Task: estimate the r2SCAN+rVV10 result for Ba3WO5Cl2 [Amm2].
Answer: cell volume per atom 20.7 A^3/atom

Task: estimate the r2SCAN with independent particles and HSE06's gap, at long wavelengths result for Cs3Sn2Br9 [P3m1] (gap: HSE06, wavelength: 589, thickness: 50).
Answer: static refractive index in the independent-particle approximation 2.12 and long-wavelength birefringence in the independent-particle approximation 0.037